Simulation summary

## CoZr6Cl15 (space group Im-3m)
DFT-r2SCAN results
highest phonon frequency: 345 cm-1
highest longitudinal phonon frequency at gamma: 345 cm-1
mean phonon frequency: 184 cm-1
Debye temperature of the mean phonon frequency: 352 K
widest phonon gap: 22 cm-1
zero point energy: 34.2 meV/atom

## Ta₉VO₂₅ (space group I-4), interstitial vanadium
r2SCAN with HSE06 band edges results
remark: further charges may be stable
zero phonon line (electron capture at charge +4): 2.14 eV
relaxation energy (electron capture at charge +4): 1.32 eV
mean phonon energy (electron capture at charge +4): 64 meV
lower bound on the Huang Rhys factor (electron capture at charge +4): 20.7
classical barrier to nonradiative capture (electron capture at charge +4): 0.13 eV
emission peak if radiative (electron capture at charge +4): 0.82 eV